{"compound": "calcium zinc oxide CaZnO2", "space_group": "R-3m, #166", "method": "DFT (PBEsol)", "direction-averaged hole mass mh (harmonic mean) [m_0]": 1.250, "stiffness matrix element C11 [GPa]": 103.3, "stiffness matrix element C12 [GPa]": 39.84, "stiffness matrix element C13 [GPa]": 57.32, "stiffness matrix element C33 [GPa]": 255.8}